Calculated properties

## Na2Pb3ThS6 (space group C2/m)
r2SCAN+rVV10 shifted to the HSE06 gap results
refractive index along the a axis at 589 nm: 2.88
refractive index for 589 nm light polarised parallel to the b-axis: 2.88
refractive index at 589 nm normal to the ab plane: 3.02

## RuMo2Te4 (space group P1, no. 1)
r2SCAN+rVV10 shifted to the HSE06 gap results
principal refractive index at 589 nm (axis inclined 23° to c): 3.97
real part of the refractive index at 589 nm with the electric field 35° off the a axis: 4.07
refractive index at 589 nm in a direction 46° from the b axis: 4.36

## Na3Nd2PmTe6 (space group C2/m)
r2SCAN+rVV10 shifted to the HSE06 gap results
refractive index at 589 nm normal to the ab plane: 2.83
refractive index along the a axis at 589 nm: 3.16
refractive index for 589 nm light polarised parallel to the b-axis: 3.16

## germanium monosulfide (GeS) (space group P42/mnm, no. 136)
r2SCAN shifted to the HSE06 gap results
real part of the refractive index at 589 nm with the electric field perpendicular to c: 4.98
c-axis refractive index at 589 nm: 6.42
measured: GeS (Pnma): refractive index = 3.5 (single crystal, 298 K, zero-frequency limit, electronic part only), refractive index = 3.267 (at 589 nm)

## SrEuO(BO3) (space group Pnma)
r2SCAN shifted to the HSE06 gap results
refractive index along the a axis at 589 nm: 1.77
refractive index for 589 nm light polarised parallel to the b-axis: 1.75
c-axis refractive index at 589 nm: 1.79

## LaCuMnSe3 (space group P21/m)
r2SCAN shifted to the HSE06 gap results
refractive index n for 589 nm light polarised nearly normal to the b–c plane: 3.19
refractive index at 589 nm in a direction 6° from the b axis: 3.24
principal refractive index at 589 nm (axis inclined 8° to c): 3.27

## KScGeBr6 (space group P-31c, no. 163)
r2SCAN+rVV10 shifted to the HSE06 gap results
real part of the refractive index at 589 nm with the electric field perpendicular to c: 2.11
c-axis refractive index at 589 nm: 1.99

## GdInTeO6 (space group P312, no. 149)
r2SCAN shifted to the HSE06 gap results
real part of the refractive index at 589 nm with the electric field perpendicular to c: 1.94
c-axis refractive index at 589 nm: 1.89

## Ba2GaBiO (space group P21/m, no. 11)
r2SCAN+rVV10 shifted to the HSE06 gap results
principal refractive index at 589 nm (axis inclined 29° to c): 2.92
real part of the refractive index at 589 nm with the electric field 14° off the a axis: 3.59
refractive index for 589 nm light polarised parallel to the b-axis: 4.44

## Bi2SbS4I (space group C2/m, no. 12)
r2SCAN shifted to the HSE06 gap+SOC results
refractive index for 589 nm light polarised parallel to the b-axis: 3.86
principal refractive index at 589 nm (axis inclined 3° to c): 4.19
refractive index n for 589 nm light polarised nearly normal to the b–c plane: 4.57

## Sr3InN3 (space group P63/m)
r2SCAN shifted to the HSE06 gap results
real part of the refractive index at 589 nm with the electric field perpendicular to c: 3.14
c-axis refractive index at 589 nm: 2.52

## Ca2PaPuO8 (space group Cmmm)
r2SCAN shifted to the HSE06 gap results
refractive index along the a axis at 589 nm: 2.23
refractive index for 589 nm light polarised parallel to the b-axis: 2.02
c-axis refractive index at 589 nm: 2.41